Simulation summary

Crystal  Symmetry  Case  Theory  Remark  Result  expt.
Cl6 Cs2 Na1 Np1  I4/m  -  r2SCAN+rVV10  -  energy above hull 3 meV/atom; cohesive energy 3.96 eV/atom; density 3.88 g/cm³; formation energy with spin-orbit coupling -2.385 eV/atom  Cl6 Cs2 Na1 Np1 (Fm-3m): formation enthalpy = -2.298 eV/atom (298.15 K)
Hf3 Mg1 P4  Pm-3m  -  HSE06 hybrid DFT  -  energy of formation -1.20 eV/atom  -
As8 Ni1 Ru3  P2/m  -  r2SCAN meta-GGA  -  permittivity at 633 nm (ε1) 19; permittivity at 633 nm (ε2) 13  -
zincblende magnesium selenide  -  As atom occupying a Se lattice site  r2SCAN+rVV10 with HSE06 band edges  -  emission width at 300 K (electron capture at charge 0) 0.43 eV  -
WTi5C6  P-6m2  -  optB88-vdW  -  volume 10.8 Å³/atom  -
Ir1 Ta1 Ti1 W1  F-43m  -  r2SCAN meta-GGA  -  theoretical band gap with spin-orbit coupling 0.00 eV  -
MgPt5P  P4/mmm  -  r2SCAN meta-GGA  -  mean phonon frequency (Mg) 261 cm-1; mean phonon frequency (Pt) 118 cm-1; mean phonon frequency (P) 292 cm-1  -
TaVTi4Ga2  I4/mmm  +1% biaxial strain in the (001) plane  DFT (PBEsol)  -  lowest optical phonon at the zone centre (negative if imaginary) 69.94 cm⁻¹  -
Ge2 Si1 W3 Zr3  P-62m  -  r2SCAN meta-GGA  -  lowest optical phonon at the zone centre (negative if imaginary) 112.0 cm⁻¹  -
F6 Fe1 Li1 Mn1  P321  -  r2SCAN+U shifted to the HSE06 gap  -  onset of direct absorption at 1 per μm 3.20 eV; theoretical onset above band gap 0.04 eV; onset of direct absorption at 10 per μm 3.28 eV; direct absorption at 589 nm 0.00 per μm; efficiency of an ideal solar cell 0.5 μm thick by direct absorption 2.3 %  -
Al2 O5 S1 Si2  Cm  -  DFT (PBEsol)  -  transverse speed of sound in a polycrystal 4.935 km/s; elastic Debye temperature 717.6 K  -
MnBr2·4H2O  P21/c  -  r2SCAN+U+rVV10  -  nearest neighbours (O–H) 0.97 Å; nearest neighbours (Mn–O) 2.16 Å; nearest neighbours (H–Br) 2.29 Å  -
Ba3 S4 Sn1 Te1  Cmcm  Te vacancy  HSE06 hybrid DFT  further charges may be stable  transition level above valence band (+2/0) 0.91 eV; transition level below conduction band (+2/0) 1.85 eV  -
Mn1 S4 Sn1  P2/m  -  r2SCAN+rVV10 and PBEsol+U  -  strongest infrared line 248 cm-1; strongest infrared line's intensity 1238 km/mol; total infrared intensity 2679 km/mol; highest polar longitudinal frequency 361 cm-1  -
Li2Zn5Si5O16  P1  -  r2SCAN+U  -  shear modulus 37 GPa; Young's modulus 93 GPa  -
Ti5W3  Cmmm  -  PET-MAD-S 1.6 (machine-learned potential)  -  lowest optical phonon at the zone centre (negative if imaginary) 73.27 cm⁻¹  -
Mg1 O3 Tc1  R-3  -  HSE06 hybrid DFT  -  theoretical least direct gap 3.58 eV  -
Ni6 Se1 Sn1 Te1  I4mm  -  r2SCAN meta-GGA  -  nearest neighbours (Ni–Se) 2.32 Å; nearest neighbours (Ni–Te) 2.54 Å; nearest neighbours (Ni–Ni) 2.60 Å; nearest neighbours (Ni–Sn) 2.60 Å  -
Ag2 F6 Ga1 Pd1  P-1  -  SevenNet-l3i5 (machine-learned potential)  -  shear modulus (Hill average) 12.01 GPa; Young's modulus (Hill average) 32.54 GPa; Poisson's ratio (Hill average) 0.355; longitudinal speed of sound in a polycrystal 2.997 km/s; transverse speed of sound in a polycrystal 1.422 km/s; elastic Debye temperature 197.0 K  -
B2 Co1 W2  Immm  -  r2SCAN meta-GGA  -  highest phonon frequency 698 cm-1; mean phonon frequency 343 cm-1; Debye temperature of the mean phonon frequency 658 K; widest phonon gap 175 cm-1; zero point energy 63.8 meV/atom; isochoric specific heat at 298 K 0.216 J/(g K)  -
Ag1 Pd1 Zn2  Fm-3m  -  DFT (PBEsol)  -  bulk modulus 141 GPa  -
Al3Si2O7(OH)3  P-1  -  r2SCAN meta-GGA  -  volume 8.6 Å³/atom  -
pyrochlore Y2Ge2O7  Fd-3m  Y vacancy  r2SCAN with HSE06 band edges  -  emission width at 300 K (electron capture at charge -2) 0.71 eV  -
rhombohedral MgTiO3 (01-12)/palmierite-type Ba3P2O8 (0001) interface  -  -  r2SCAN+rVV10 with HSE06 band edges  -  valence offset (film less substrate) 0.427 eV; conduction offset (film less substrate) -1.36 eV  -
Al1 Fe1 Mn1  P4/nmm  -  r2SCAN+DMFT at 600 K with a fixed double counting  -  magnetic ions' share of the states at the poorer edge of the gap by DMFT, taken as 0 if there is no gap or a wide band sets it 0.00 %  -
zinc-blende gallium phosphide  F-43m  -  revPBE  -  longitudinal speed of sound 5.96 km/s; transverse speed of sound 3.57 km/s; Debye temperature 422 K  longitudinal speed of sound = 6.32 km/s (298 K), transverse speed of sound = 3.75 km/s, Debye temperature = 460 K (cubic)
Li2CuScO4  I-4m2  -  r2SCAN meta-GGA  -  Neel temperature 355 K; mean field temperature 713 K; Curie Weiss temperature -567 K; magnon bandwidth 431 meV; fastest magnon speed 180 km/s  -
Co1 Ga2 Mn1  I4/mmm  neutral Mn vacancy, periodic cell with 32 atoms  DFT (PBEsol)  -  mean outward shift of the defect site's first shell of neighbours -0.037 Å; largest shift of a host atom 0.095 Å  -
Al1 Mo6 Sn1  Pm-3  -  r2SCAN meta-GGA  -  mean Bader basin volume (Mo) 16.8 Å³; mean Bader basin volume (Al) 8.9 Å³; mean Bader basin volume (Sn) 17.5 Å³  -
Na2(HPO3F)2·5H2O  C2/c  -  r2SCAN+rVV10  -  bulk over shear modulus 2.20; longitudinal sound speed 4.44 km/s; transverse sound speed 2.36 km/s; mean sound speed 2.64 km/s; Debye temperature 367 K; minimum lattice thermal conductivity 1.1 W/(m K)  -
Ag3 Ca2 Ge1  Fmmm  -  r2SCAN meta-GGA  -  resistivity times mean free path along worst axis 30.3 ×10⁻¹⁶ Ω m²  -
F6 Ni1 Sr1 Zn1(10-11) surface  P-31c  F-terminated, with F and Zn beneath, from the bulk band edges  r2SCAN+U  -  surface electron affinity 2.24 eV  -